formula	symmetry	method	remark	result
Hf5Sb4	I4/m, tetragonal	MACE-MPA-0 (machine-learned potential)	-	cell volume V (Z = 2) 453.3 Å³
Ba2Sr2Ni8V7MoO32	P1, triclinic	r²SCAN+U	-	unit cell volume 631.8 Å³; number of atoms in the cell 52
Ra2Zn2Sb2O	P63/mmc, hexagonal	r²SCAN+rVV10	-	unit cell volume (14 atoms) 386.1 Å³
TaWMo2	Cmm2, orthorhombic	DFT-PBE	-	unit cell volume (Z = 2) 131.3 Å³; volume per atom 16.41 Å³
Sn3SSe2	Cmmm, orthorhombic	DFT-PBEsol	-	cell volume (24 atoms) 613.3 Å³
Hg5S3Se2	R3m, rhombohedral	Stillinger-Weber (force field)	-	unit cell volume (hexagonal axes, 30 atoms) 788.0 Å³
ThCu2Sn	P63/mmc, hexagonal	DFT-r2SCAN	-	cell volume (Z = 2) 159.6 Å³; volume per atom 19.95 Å³
Mg3AuAg2	P4/mmm, tetragonal	DFT-r2SCAN	-	conventional cell volume (Z = 1) 106.5 Å³
Mg5ZrTa3	C2, monoclinic	EAM (force field)	doubtful: it relaxed to a cell whose proportions differ from the given one's by over 8%	unit cell volume (Z = 2) 375.9 Å³; volume per atom 20.88 Å³
GaVO4	C2/m	DFT-PBEsol	-	unit cell volume (24 atoms) 271.3 Å³
Li5TaO5	C2/m, monoclinic	DFT-r2SCAN	-	unit cell volume (Z = 2) 212.1 Å³
Cs2ThI3Cl3	Pmn21, orthorhombic	DFT-r2SCAN	-	cell volume 803.9 Å³; number of atoms in the cell 18
Ta4W3Al	Pmmm, orthorhombic	MACE-MPA-0 (machine-learned potential)	-	unit cell volume (8 atoms) 135.2 Å³; volume per atom 16.90 Å³
RbPt2S3	R-3m, rhombohedral	DFT-HSE06	-	unit cell volume (hexagonal axes) 887.8 Å³; number of atoms in the cell 36
Eu2ZnGe2OS6	P-421m	DFT (LDA)	-	volume of the unit cell (24 atoms) 499.4 Å³
TiTaWAl9	Fmm2, orthorhombic	DFT-PBE	-	unit cell volume 748.4 Å³; number of atoms in the cell 48; volume per atom 15.59 Å³
Sr2Ti2As2H3	I4/mmm, tetragonal	r²SCAN+rVV10	-	unit-cell volume 304.6 Å³; number of atoms in the cell 18
cubic calcium fluoride	-	DFT-HSE06	-	volume of the unit cell (Z = 4) 163.4 Å³
Nb4B2SnAs	P-6m2, hexagonal	WC	-	unit cell volume (8 atoms) 122.9 Å³
Bi2RuFeO6	R3, rhombohedral	DFT-PBEsol	-	conventional cell volume (hexagonal axes, Z = 3) 363.2 Å³; volume per atom 12.11 Å³
ZrTi2N3	I4/mmm	optB88-vdW	-	cell volume V 127.0 Å³; number of atoms in the cell 12
Ti6NbBi	Amm2, orthorhombic	r²SCAN+SOC	-	volume of the unit cell (16 atoms) 289.1 Å³
BaSe2O5	C2/c	SevenNet-l3i5+D3(BJ) (machine-learned potential)	-	unit cell volume (32 atoms) 531.0 Å³; volume per atom 16.59 Å³
manganese selenide	P63mc, hexagonal	DFT-PBEsol	not the ground state	unit cell volume (4 atoms) 99.48 Å³
In4As3P	P-43m, cubic	DFT-r2SCAN	-	volume of the unit cell 222.2 Å³; number of formula units Z 1; volume per atom 27.77 Å³
Sc2RhSn	P4/mmm, tetragonal	optPBE-vdW	-	unit cell volume (4 atoms) 80.11 Å³; volume per atom 20.03 Å³
C6H9TlF3NO	P21/c, monoclinic	r²SCAN+D3(BJ)	-	conventional cell volume (84 atoms) 820.1 Å³; volume per atom 9.763 Å³
Y3GaC	Pm-3m	DFT-HSE06	-	unit cell volume 114.2 Å³; number of atoms in the cell 5
Be3ZnTe4	P-43m, cubic	DFT-PBEsol	-	cell volume 188.1 Å³; number of formula units Z 1
Cd4Se2TeS	Pm	DFT-PBE	-	unit cell volume 242.5 Å³; number of atoms in the cell 8
Al4P2AsSb	Cm, monoclinic	DFT-PBEsol	-	volume of the unit cell 368.3 Å³; number of formula units Z 2
Li5Ir6Al	Immm, orthorhombic	DFT-PBEsol	-	unit cell volume (24 atoms) 287.3 Å³; volume per atom 11.97 Å³